Calculated properties

Q: What does SCAN+rVV10 give for monoclinic mercury(II) cyanamide (C2/m)?
A: The volume of the unit cell (8 atoms) is 111.6 Å³ and the volume per atom is 13.95 Å³.

Q: What does r2SCAN meta-GGA give for orthorhombic Ca$_2$MgAsN (Ima2)?
A: The volume of the unit cell is 382.8 Å³ and the number of formula units Z is 4.

Q: What does r2SCAN+rVV10 give for rhombohedral InSbO$_3$ (R-3)?
A: The volume of the unit cell (hexagonal axes, Z = 6) is 498.9 Å³.

Task: estimate the PBEsol+D3(BJ) result for tetragonal GaAl$_3$N$_4$ (P-4m2).
Answer: volume of the unit cell 85.62 Å³ and number of formula units Z 1